DFT results

## monoclinic V4Mn2Ba3O14F2 (space group #12), at a temperature of 300 K
r2SCAN+U results
percentage ratio of third-order to harmonic forces under classical thermal sampling: 15
percentage contribution of four-phonon processes to the scattering of heat-carrying phonons: 13
percentage of lattice thermal conductivity from wave-like tunnelling: 20

## K2TlNp2O7 (space group P-1)
r2SCAN+U results
energy above the convex hull: 45 meV per atom
theoretical density: 7.06 g/cm³